{"formula": "Ba2Nb2O7", "sg": "Cmc21", "case": "(0 1 0) slab, O-terminated, with BaO beneath, from the bulk band edges", "xc": "DFT-HSE06", "CBM depth below vacuum [eV]": 3.4}
{"formula": "KYb(BH4)4", "sg": "C2/c", "case": "(0 1 0) slab, terminated by 2 H, with 2 H, half a plane of H, 2 B and 2 H beneath, from the bulk band edges", "xc": "DFT-r2SCAN", "CBM depth below vacuum [eV]": 7.5}
{"formula": "sodium perrhenate", "sg": "I41/a", "case": "(0 0 1) slab, 11.5-Å-thick slab", "xc": "HSE06@PBE", "CBM depth below vacuum [eV]": 4.1}
{"formula": "HfSn2S6", "sg": "P-31m", "case": "2D form, 1-layer", "xc": "HISS", "CBM depth below vacuum [eV]": 5.5}
{"formula": "MgInAlF6", "sg": "P312", "case": "(2-1-14) slab, MgInAlF6-terminated, with MgInAlF6 beneath, from the bulk band edges", "xc": "DFT-HSE06", "CBM depth below vacuum [eV]": 2.2}
{"formula": "Zn8TeSe7", "sg": "F-43m", "case": "(110) surface, ending in Zn4Se4 over Zn4TeSe3, from the bulk band edges", "xc": "DFT-r2SCAN", "CBM depth below vacuum [eV]": 4.1}
{"formula": "NiO2", "sg": "R-3m", "case": "(0001) surface, ending in O over Ni, from the bulk band edges", "xc": "DFT-HSE06", "CBM depth below vacuum [eV]": 6.9}
{"formula": "Sc2Zn2O5", "sg": "P-3m1", "case": "(10-10) slab, 8.3-Å-thick slab", "xc": "HISS", "CBM depth below vacuum [eV]": 3.1}
{"formula": "InSbSnS", "sg": "R3m", "case": "(11-20) surface, 7.1 Å film", "xc": "HISS+SOC", "CBM depth below vacuum [eV]": 3.9}
{"formula": "La2TiVN5", "sg": "Cmc21", "case": "(010) surface, ending in half a plane of N over N, from the bulk band edges", "xc": "DFT-HSE06", "CBM depth below vacuum [eV]": 4.1}
{"formula": "BiTa7O19", "sg": "P-6c2", "case": "(0001) slab, terminated by half a plane of O, with O beneath, from the bulk band edges", "xc": "DFT-r2SCAN", "CBM depth below vacuum [eV]": 5.9}
{"formula": "In3SbS6", "sg": "P21/m", "case": "(1 0 0) slab, terminated by 2 S, with In beneath, from the bulk band edges", "xc": "DFT-HSE06", "CBM depth below vacuum [eV]": 3.6}
{"formula": "LaBiOSe2", "sg": "P4/nmm", "case": "(0 0 1) slab, Se-terminated, with Bi beneath, from the bulk band edges", "xc": "DFT-HSE06", "CBM depth below vacuum [eV]": 4.7}
{"formula": "AgCuIn2Se4", "sg": "I-4", "case": "(1 1 0) slab, CuInSe2-terminated, with Se beneath, from the bulk band edges", "xc": "r2SCAN+rVV10", "CBM depth below vacuum [eV]": 5.2}
{"formula": "LaTaO4", "sg": "C2/c", "case": "(110) surface, ending in LaO over O, from the bulk band edges", "xc": "DFT-HSE06", "CBM depth below vacuum [eV]": 0.1}
{"formula": "AgInTeSe", "sg": "Cc", "case": "(0 1 0) slab, Ag-terminated, with InTeSe beneath, from the bulk band edges", "xc": "DFT-HSE06", "CBM depth below vacuum [eV]": 4.7}
{"formula": "C3H4KN7O", "sg": "P21", "case": "(100) surface, ending in half a plane of N over N, K, half a plane of N and N, from the bulk band edges", "xc": "r2SCAN+rVV10", "CBM depth below vacuum [eV]": 1.7}
{"formula": "SnPt2O6", "case": "sheet", "xc": "sX-LDA", "CBM depth below vacuum [eV]": 5.7}
{"formula": "CaTiF6", "sg": "Fm-3m", "case": "(001) surface, 12.3 Å film", "xc": "DFT-r2SCAN", "CBM depth below vacuum [eV]": 4.6}
{"formula": "MgZn2O3", "sg": "Cc", "case": "(0 1 0) slab, Zn2O2-terminated, with MgZnO2 beneath, from the bulk band edges", "xc": "DFT-HSE06", "CBM depth below vacuum [eV]": 4.0}
{"formula": "CaIn2HfO6", "sg": "R3", "case": "(01-12) surface, ending in O over O and 2 In, from the bulk band edges", "xc": "DFT-HSE06", "CBM depth below vacuum [eV]": 3.0}
{"formula": "C12H24MgO2", "sg": "P-1", "case": "(0 0 1) slab, H-terminated, with H, H2C, 3 H, C, H, H2C, H, C, H2C, C, O, MgO, HC, H2C2 and 2 H beneath, from the bulk band edges", "xc": "r2SCAN+rVV10", "CBM depth below vacuum [eV]": 0.3}
{"formula": "In3GaSb4", "sg": "P-43m", "case": "(100) surface, ending in half a plane of In over 2 Sb, from the bulk band edges", "xc": "DFT-HSE06", "CBM depth below vacuum [eV]": 4.1}
{"formula": "M'-type yttrium tantalate", "case": "(1 0 -1) slab, O-terminated, with O and YTa beneath, from the bulk band edges", "xc": "DFT-HSE06", "CBM depth below vacuum [eV]": 2.4}
{"formula": "MgCd2Hg2Te5", "sg": "R3m", "case": "(11-20) slab, 4.6-Å-thick slab", "xc": "r2SCAN+D4", "CBM depth below vacuum [eV]": 3.4}
{"formula": "MgPSe2S", "sg": "C2/m", "case": "(0 0 1) slab, terminated by 2 Se, with S beneath, from the bulk band edges", "xc": "r2SCAN+rVV10", "CBM depth below vacuum [eV]": 3.8}
{"formula": "Sc2(HPO3)3", "sg": "P63/m", "case": "(11-22) slab, terminated by H (out of H2O2), with O, O (out of PO), HO (out of HPO), Sc2PO, O, P (out of HPO), P (out of PO), HO2 (out of H2O2) and 2 O beneath, from the bulk band edges", "xc": "DFT-HSE06", "CBM depth below vacuum [eV]": 1.4}
{"formula": "BaMg2Si2O7", "sg": "C2/c", "case": "(11-2) surface, ending in Ba (out of BaO) over Ba, O (out of BaO) and 4 O, from the bulk band edges", "xc": "DFT-HSE06", "CBM depth below vacuum [eV]": 0.2}
{"formula": "SrNiRuO6", "sg": "C2", "case": "(0 2 1) slab, O-terminated, with O and Ni beneath, from the bulk band edges", "xc": "DFT-HSE06", "CBM depth below vacuum [eV]": 5.7}
{"formula": "Cd2HgS2Te", "sg": "Imm2", "case": "(0 1 0) slab, 12.9-Å-thick slab", "xc": "HISS", "CBM depth below vacuum [eV]": 4.1}
{"formula": "KHgSe", "sg": "C2/m", "case": "(0 0 1) slab, 21.7-Å-thick slab", "xc": "HSE06@PBE", "CBM depth below vacuum [eV]": 2.3}
{"formula": "vanadium dioxide", "sg": "I4/m", "case": "(1 1 0) slab, O-terminated, with V beneath, from the bulk band edges", "xc": "r2SCAN+U", "CBM depth below vacuum [eV]": 5.4}